According to DFT (r2SCAN), RuMnCr2N in Amm2, orthorhombic has a plasma frequency of 2.90 eV, a rms Fermi velocity of 2.60 ×10⁵ m/s, a resistivity times mean free path of 16.2 ×10⁻¹⁶ Ω m², a lowest plasma frequency of 2.28 eV, a highest plasma frequency of 3.37 eV and a resistivity times mean free path along best axis of 13.0 ×10⁻¹⁶ Ω m².
At the r2SCAN+rVV10 level, the (001) surface of Ir2La6Te3Se in C2/m, monoclinic (terminated by La over Te) shows a work function of 3.06 eV.
According to DFT (r2SCAN), the (112) surface of LaMn2Ge2H in I4mm has a surface energy of 0.79 J/m².
According to r2SCAN+rVV10, P-6m2 WN(0001) on R-3c Ga2O3(0001) has a shortest distance across of 2.31 Å and an interface dipole of 2.05 eV.
At the r2SCAN with HSE06 band edges level, the Y/Cd2SeTe (001) metal-semiconductor junction (remark: this method failed a lab check: a barrier's change between two contacts on one III–V crystal; this method failed a lab check: a barrier's change between two nitrides or other such compounds on Si or Ge) shows an electron barrier of -0.330 eV and a hole barrier of 1.43 eV.
At the r2SCAN+rVV10 level, TiTl2I4Cl2 in C2/m, monoclinic shows an electrons per atom (filled shells, Tl 6s) of 2.0, a band centre from the valence band top (filled shells, Tl 6s) of -4.08 eV, an electrons per atom (filled shells, Tl 6p) of 0.9, an electrons per atom (filled shells, Ti 3d) of 2.5, a band centre from the valence band top (filled shells, Ti 3d) of -2.76 eV and an electrons per atom (filled shells, I 5p) of 5.2.
According to DFT (r2SCAN), Ga6Zr10C in P-31m, trigonal (remark: metallic, and in good metals electrons carry most of the heat) has an electronic thermal conductivity by Wiedemann Franz at 300 K of 5.2 W/(m K), a bulk over shear modulus of 1.73, a longitudinal sound speed of 5.53 km/s, a transverse sound speed of 3.16 km/s, a mean sound speed of 3.51 km/s, a Debye temperature of 390 K and a minimum lattice thermal conductivity of 0.92 W/(m K).
According to N12, PtCs4O4 in C2/m, monoclinic (remark: doubtful: it includes the strain energy of another functional's geometry) has an energy of formation of -0.97 eV per atom.